First-principles data

formula; space group; case; method; remark; result; measured
TaMoWReSe8; Pmm2; -; HSEsol+SOC; -; calculated bandgap 0.00 eV; -
Rb2CaCd2O4; C2/m; -; OFR2; doubtful; orientationally averaged effective hole mass (harmonic average) 1.899 m0; -
Tl2UF8; I4/mmm; -; r2SCAN; -; "convex hull distance ΔE_hull 50 meV/atom; cohesive energy of the solid 4.48 eV/atom; mass density 5.64 g/cc; formation energy per atom including spin-orbit coupling -2.954 eV/atom"; -
α-Al2O3; R-3c; temperature: 300; HSE06; -; BTE-predicted c-direction phonon thermal conductivity κ_ph at room temperature in HSE06 38.58 W m⁻¹ K⁻¹; thermal conductivity 0.42 W/(cm K) (sapphire, single crystal, along c)
RbAgGaF5; Pmmm; on the lattice of RbKGaF5; r2SCAN; -; "softest optical mode frequency at q = 0 (negative if unstable) -51.87 cm^-1; mean clamped-ion dielectric constant 2.120; mean long-wavelength refractive index 1.456"; -
SrMgAu; Pnma; -; r2SCAN; -; incompressibility 44 GPa; -
cubic LaRh2(111)/rhombohedral MgB9N(0001) interface; -; -; r2SCAN+rVV10; this method failed a lab check: work of separation; ideal work of separation (W_sep) 3.48 J/m^2; -
PdAg; P21/m; on the lattice of AuAg; EAM (force field); -; "G_VRH 25.38 GPa; E_VRH 69.51 GPa; Poisson's ratio (Voigt–Reuss–Hill average) 0.369; v_L (polycrystal) 3.406 km s⁻¹; polycrystalline shear wave velocity 1.551 km s⁻¹; θ_D from the mean sound velocity 203.0 K"; -